We ran r²SCAN+rVV10 on Mg₂Sn₂As₃P (No. 5) and found that its magnetic moment per formula unit is 0.00 μB.
We ran r2SCAN meta-GGA on ScZr₂TlB₅ (No. 166) and found that its magnetic moment per formula unit is 0.00 μB.
We ran r²SCAN+rVV10 on NaBiP₂S₆ (No. 7) and found that its magnetic moment per formula unit is 0.00 μB.
When DyReSi₂ (No. 63) is calculated with r2SCAN meta-GGA (remark: 4f moments left out), the magnetic moment per formula unit is 0.00 μB.
When SrIrF6 (R-3) is calculated with DFT (PBEsol), the magnetic moment per formula unit is 1.00 μB.
We ran PW91 on NiCdTi₂O₆ (No. 146) (remark: another spin order may be lower) and found that its magnetic moment per formula unit is 2.0 μB.
We ran r2SCAN meta-GGA on Co₅Si (No. 123) and found that its magnetic moment per formula unit is 7.65 μB.
We ran r2SCAN meta-GGA on CuNiTi2F11 (C2/m) (remark: another spin order may be lower) and found that its magnetic moment per formula unit is 2.00 μB.
When NiPt₂ (No. 139) is calculated with r2SCAN meta-GGA, the magnetic moment per formula unit is 1.68 μB.
We ran r2SCAN meta-GGA on LuGa3 (P63/mmc) and found that its magnetic moment per formula unit is 0.00 μB.
When Bi₂HgTe₄ (No. 186) is calculated with r²SCAN+rVV10, the magnetic moment per formula unit is 0.00 μB.
We ran LDA+U on KLi2NiO2 (I4/mmm) (remark: another spin order may be lower) and found that its magnetic moment per formula unit is 1.00 μB.
When BaSrCu₂S₃ (No. 12) is calculated with r2SCAN meta-GGA, the magnetic moment per formula unit is 0.00 μB.
When MgRuAs (P4/nmm) is calculated with r2SCAN meta-GGA, the magnetic moment per formula unit is 0.00 μB.
We ran r²SCAN+U on Cs₂MnSiO₄ (No. 36) and found that its magnetic moment per formula unit is 0.00 μB.
We ran HSE03 on RbNa₂Ce₃S₆ (No. 12) (remark: another spin order may be lower) and found that its magnetic moment per formula unit is 3.0 μB.